Calculated properties

compound  space group  method  calculated band gap [eV]
C₁₄H₃₂I₄P₂Se₂  P1̄  r2SCAN+rVV10  2.0
Cs₂AmO₂Cl₄  C2/m  hybrid DFT (HSE06)  2.2
NiRh₄Pt₅  Pmmm  DFT (r2SCAN)  0.0
KPaPd2Sb2  P-3m1  hybrid DFT (HSE06)  0.5
Sr₄SbAs₂  I4̄2d  hybrid DFT (HSE06)  0.0
LiBiS₂  P3̄m1  HSE06 with spin-orbit coupling  0.6
TiMoTe₄  Pmmn  hybrid DFT (HSE06)  0.0
Rb₃PbNi₂F₉  P3̄m1  r2SCAN+U  4.5